Co2As [Amm2] / PBEsol+DMFT at 600 K with a fixed double counting / magnetic-ion character at the poorer band edge in DMFT, set to 0 if gapless or if a wide band determines the gap: 0.00 %
CoMnTi2 [Fm-3m], double counting: fixed, bands: r2scan, kelvin: 600 / r²SCAN+DMFT at 600 K with a fixed double counting / magnetic-ion character at the poorer band edge in DMFT, set to 0 if gapless or if a wide band determines the gap: 0.00 %
Ir2Ru3Ca2B4 [Fmmm] / r²SCAN+DMFT at 600 K with a fixed double counting / magnetic-ion character at the poorer band edge in DMFT, set to 0 if gapless or if a wide band determines the gap: 0.00 %
TaTi3C4 [Pm-3m] / PBEsol+DMFT at 600 K with a fixed double counting / magnetic-ion character at the poorer band edge in DMFT, set to 0 if gapless or if a wide band determines the gap: 0.00 %
Fe3Au [Pm-3m] / PBEsol+DMFT at 600 K with a fixed double counting / magnetic-ion character at the poorer band edge in DMFT, set to 0 if gapless or if a wide band determines the gap: 0.00 % / average long-lived magnetic moment of the Fe atoms from DMFT: 2.29 Bohr magnetons
Nb3Ag2TeS6 [Amm2] / PBEsol+DMFT at 600 K with a fixed double counting / magnetic-ion character at the poorer band edge in DMFT, set to 0 if gapless or if a wide band determines the gap: 0.00 %
MoNaO2 [R-3m] / PBEsol+DMFT at 600 K / magnetic-ion character at the poorer band edge in DMFT, set to 0 if gapless or if a wide band determines the gap: 85 %
YReFe11 [Imm2] / r²SCAN+DMFT at 600 K with a fixed double counting / magnetic-ion character at the poorer band edge in DMFT, set to 0 if gapless or if a wide band determines the gap: 0.00 % / average long-lived magnetic moment of the Fe atoms from DMFT: 1.24 Bohr magnetons
Mn3Y2Si [R-3m], double counting: fixed, kelvin: 600 / r²SCAN+DMFT at 600 K with a fixed double counting / magnetic-ion character at the poorer band edge in DMFT, set to 0 if gapless or if a wide band determines the gap: 0.00 %
Cr3AlC2 [P63/mmc] / r²SCAN+DMFT at 600 K with a fixed double counting / magnetic-ion character at the poorer band edge in DMFT, set to 0 if gapless or if a wide band determines the gap: 0.00 %
CrVN [P4/nmm], double counting: following, bands: pbesol, kelvin: 600 / PBEsol+DMFT at 600 K / magnetic-ion character at the poorer band edge in DMFT, set to 0 if gapless or if a wide band determines the gap: 0.00 %
Fe3GaGe2 [P6/mmm] / r²SCAN+DMFT at 600 K with a fixed double counting / magnetic-ion character at the poorer band edge in DMFT, set to 0 if gapless or if a wide band determines the gap: 0.00 %
GaMn2C MAX phase / PBEsol+DMFT at 600 K with a fixed double counting / magnetic-ion character at the poorer band edge in DMFT, set to 0 if gapless or if a wide band determines the gap: 0.00 % / average long-lived magnetic moment of the Mn atoms from DMFT: 1.68 Bohr magnetons
NbNiSr2O6 [I4/m] / PBEsol+DMFT at 600 K / magnetic-ion character at the poorer band edge in DMFT, set to 0 if gapless or if a wide band determines the gap: 0.00 %
Ga3Mn2Cr2Nb2C3 [C2/c], double counting: fixed, bands: r2scan, kelvin: 600 / r²SCAN+DMFT at 600 K with a fixed double counting / magnetic-ion character at the poorer band edge in DMFT, set to 0 if gapless or if a wide band determines the gap: 0.00 %
Fe2CrP3 [Pnma], double counting: fixed, bands: pbesol, kelvin: 300 / PBEsol+DMFT at 300 K with a fixed double counting / magnetic-ion character at the poorer band edge in DMFT, set to 0 if gapless or if a wide band determines the gap: 0.00 %
NiAs-type FeSb [P63/mmc] / PBEsol+DMFT at 600 K with a fixed double counting / magnetic-ion character at the poorer band edge in DMFT, set to 0 if gapless or if a wide band determines the gap: 0.00 %
Al2Fe6Ti2ScY [Pm], double counting: fixed, bands: pbesol, kelvin: 600 / PBEsol+DMFT at 600 K with a fixed double counting / magnetic-ion character at the poorer band edge in DMFT, set to 0 if gapless or if a wide band determines the gap: 0.00 %
CoMn3Si4 [R3], j: 0.95, double counting: fixed, kelvin: 600 / r²SCAN+DMFT at 600 K with J = 0.95 eV and a fixed double counting / magnetic-ion character at the poorer band edge in DMFT, set to 0 if gapless or if a wide band determines the gap: 0.00 %
Ni3Sr4O9 [P321], double counting: following, kelvin: 600 / r²SCAN+DMFT at 600 K / magnetic-ion character at the poorer band edge in DMFT, set to 0 if gapless or if a wide band determines the gap: 0.00 %
Ru4MnSr10O20 [I4/m], double counting: following, bands: pbesol, kelvin: 600 / PBEsol+DMFT at 600 K / magnetic-ion character at the poorer band edge in DMFT, set to 0 if gapless or if a wide band determines the gap: 0.00 %
WTc3O12 [Im-3m] / PBEsol+DMFT at 600 K / magnetic-ion character at the poorer band edge in DMFT, set to 0 if gapless or if a wide band determines the gap: 0.00 %
FeSiB [C2/m] / r²SCAN+DMFT at 600 K with a fixed double counting / magnetic-ion character at the poorer band edge in DMFT, set to 0 if gapless or if a wide band determines the gap: 0.00 %
Ga3Co2La3 [C2/m] / r²SCAN+DMFT at 600 K with a fixed double counting / magnetic-ion character at the poorer band edge in DMFT, set to 0 if gapless or if a wide band determines the gap: 0.00 %
NiCu2O3 [Pmmn] / r²SCAN+DMFT at 600 K / magnetic-ion character at the poorer band edge in DMFT, set to 0 if gapless or if a wide band determines the gap: 32 %
Cr3TeSe2 [P63/mmc] / PBEsol+DMFT at 600 K with a fixed double counting / magnetic-ion character at the poorer band edge in DMFT, set to 0 if gapless or if a wide band determines the gap: 0.00 % / average long-lived magnetic moment of the Cr atoms from DMFT: 4.06 Bohr magnetons
MnGe2 [I4/mcm], double counting: fixed, bands: pbesol, kelvin: 600 / PBEsol+DMFT at 600 K with a fixed double counting / magnetic-ion character at the poorer band edge in DMFT, set to 0 if gapless or if a wide band determines the gap: 0.00 %
Mo3Fe3CH2 [Fd-3m], double counting: fixed, bands: r2scan, kelvin: 300 / r²SCAN+DMFT at 300 K with a fixed double counting / magnetic-ion character at the poorer band edge in DMFT, set to 0 if gapless or if a wide band determines the gap: 0.00 %
Co3Fe2 [I4/mmm] / PBEsol+DMFT at 600 K with a fixed double counting / magnetic-ion character at the poorer band edge in DMFT, set to 0 if gapless or if a wide band determines the gap: 0.00 % / average long-lived magnetic moment of the Fe atoms from DMFT: 2.34 Bohr magnetons
VFe [I4/mcm], double counting: fixed, bands: pbesol, kelvin: 600 / PBEsol+DMFT at 600 K with a fixed double counting / magnetic-ion character at the poorer band edge in DMFT, set to 0 if gapless or if a wide band determines the gap: 0.00 %
VTi2In2S6 [P-31m], double counting: fixed, bands: pbesol, kelvin: 600 / PBEsol+DMFT at 600 K with a fixed double counting / magnetic-ion character at the poorer band edge in DMFT, set to 0 if gapless or if a wide band determines the gap: 0.00 %
Cr3GeC [Cmcm], j: 0.55, double counting: fixed, bands: pbesol, kelvin: 600 / PBEsol+DMFT at 600 K with J = 0.55 eV and a fixed double counting / magnetic-ion character at the poorer band edge in DMFT, set to 0 if gapless or if a wide band determines the gap: 0.00 %